Simulation summary

Formula	Symmetry	Method	Result
Nb3Fe8Pt intermetallic	No. 156	r²SCAN	energy above hull 68 meV/atom; cohesive energy 5.28 eV/atom; states at Fermi level 1.02 per eV per atom; unenhanced Sommerfeld coefficient 28.9 mJ/(mol K²); density 9.50 g/cm³; formation energy with spin-orbit coupling -0.085 eV/atom
MoCu4 intermetallic	No. 139	r²SCAN	energy above hull 106 meV/atom; cohesive energy 4.14 eV/atom; states at Fermi level 0.38 per eV per atom; unenhanced Sommerfeld coefficient 4.55 mJ/(mol K²); density 9.45 g/cm³
Sm3Zn11	Immm	r²SCAN	energy above hull 1 meV/atom; states at Fermi level 0.44 per eV per atom; unenhanced Sommerfeld coefficient 14.4 mJ/(mol K²); density 7.73 g/cm³
magnesium zinc tin arsenide (MgZnSn2As4)	No. 82	r²SCAN+rVV10	volume at 300 K 26.30 Å³/atom; density at 300 K 4.95 g/cm³; static bulk modulus 60 GPa; bulk modulus at 0 K 59 GPa; bulk modulus at 300 K 58 GPa; heat capacity at constant pressure at 300 K 188.0 J/(mol K)